Simulation summary

When monoclinic Bi2Si2O7 (C2/m) (+1% biaxial strain in the (001) plane) is calculated with DFT-PBEsol, the volume is 14.0 Å³/atom. We ran PBEsol+DMFT at 600 K with a fixed double counting, paramagnetic on tetragonal FePd2ZnAs (P4/nmm) (double counting: fixed, bands: pbesol, kelvin: 600) and found that its energy gap from paramagnetic DMFT is 0.0 eV, its DFT+DMFT mass enhancement factor is 2.45, its DMFT Sommerfeld coefficient per mole of formula units is 15.2 mJ/(mol K²), its largest long-lived local moment along one axis in paramagnetic DMFT is 1.40 μ_B and its highest DMFT-calculated instantaneous local moment along the quantization axis is 2.22 μ_B. When orthorhombic VCo2Pt3 (Cmmm) is calculated with DFT-r2SCAN, the Co–Co nearest-neighbor distance is 2.61 Å, the distance between the nearest vanadium and cobalt atoms is 2.64 Å and the distance between the nearest cobalt and platinum atoms is 2.65 Å. When orthorhombic TaCoNiPt (Pmmm) is calculated with DFT-r2SCAN, the volume dependence of the magnetic moment, ∂ln m/∂ln V is 9.33 and the bulk modulus under hydrostatic loading is 239 GPa. When tetragonal Y4Ir3Ag (P4/mmm) is calculated with DFT-r2SCAN, the PDOS(EF) of yttrium 4d orbitals per eV per atom of Y is 0.39, the PDOS(EF) of iridium 5d orbitals per eV per atom of Ir is 0.50 and the PDOS(EF) of silver 4d orbitals per eV per atom of Ag is 0.061. When orthorhombic SrSnOTe (Pnma) is calculated with r²SCAN+rVV10 shifted to the HSE06 gap, the calculated E_onset − Eg is 0.35 eV, the absorption threshold for vertical transitions at α = 10 μm⁻¹ is 2.27 eV, the direct absorption coefficient at 589 nm is 4.3 per μm and the maximum theoretical PV efficiency for a 0.5-micrometer-thick absorber (direct absorption only) is 20.7 %. When rhombohedral Mg5Mn2Se3Te4 (R3m) is calculated with PET-OMat-S+D3(BJ) (machine-learned potential), the ΔHf is -0.75 eV/atom. We ran DFT-r2SCAN on monoclinic NaNdP4O12 (P2_1/c) and found that its average Bader charge of Na is 0.91 e, its average Bader charge of Nd is 2.41 e, its average Bader charge of P is 3.88 e and its average Bader charge of O is -1.57 e. When tetragonal BaNiPF (P4/nmm) is calculated with PBEsol+DMFT, the largest paramagnetic-state d-shell local moment at long times is 0.037 μ_B, the largest unscreened (instantaneous) d-shell local moment is 0.916 μ_B and the mass enhancement factor is 1.114. We ran DFT (LDA) on Z phase (NbCrN) (+1.6% biaxial strain in the (100) plane, other dimensions held) and found that its density of electronic states g(E) within roughly 0.2 eV on either side of the Fermi level is 0.387 states/eV per atom. Measurements on In0.5Ga0.5As (alloy, F-43m) find a thermal conductivity of 5 W/(m K) (polycrystal, lattice part, minimum of the alloy series). We ran Boltzmann equation in r²SCAN+rVV10 on chalcopyrite-ordered In0.5Ga0.5As (temperature: 300) and found that its directionally averaged lattice thermal conductivity κL at 300 K from the r2SCAN phonon BTE is 16.62 W/m-K, its lattice thermal conductivity along the least conductive direction at 300 K (BTE, r2SCAN) is 15.42 W/m-K, its lattice thermal conductivity anisotropy ratio κ_max/κ_min at 300 K (BTE, r2SCAN) is 1.12, its r2SCAN Boltzmann-equation mean phonon linewidth relative to frequency at 300 K is 0.80 % and its relative coherence contribution to the lattice thermal conductivity at 300 K (BTE, r2SCAN) is 1.00 %. When the tetragonal TaMoC (100) surface (P4/nmm) (top layer TaMoC, then TaMoC) is calculated with DFT-r2SCAN, the work function Φ is 3.86 eV. We ran r²SCAN+U on monoclinic NiSeO3·2H2O (P2_1/c) and found that its ratio of bulk modulus to shear modulus is 2.01, its longitudinal sound velocity is 5.10 km/s, its sound velocity vT (shear mode) is 2.79 km/s, its average speed of sound is 3.11 km/s, its θ_Debye is 437 K and its lower limit of lattice thermal conductivity is 1.3 W/m-K. We ran DFT-r2SCAN on tetragonal Cr2NiRh5 (I4/mmm) and found that its unscreened plasma energy of the conduction electrons is 6.43 eV, its minimum unscreened ħω_p over polarizations is 6.27 eV, its lowest plasmon frequency is 9.24 eV, its localized surface plasmon resonance quality factor −ε1/ε2 at 633 nm is 0.33, its solar absorptance of an opaque sample is 28 % and its daylight transmission at 10 nm thickness is 12 %. We ran DFT-PBEsol on monoclinic Zn4Sn3SiP8 (C2) and found that its ΔHf is -0.20 eV/atom. When the point defect Va_Pd[0] (site 2 of 4) in tetragonal Pd9AuSn2 (P4/mmm) (24-atom cell, from the pure elements) is calculated with DFT-HSE06 (remark: doubtful: it includes the strain energy of another functional's geometry), the defect formation enthalpy ΔHf is 1.22 eV.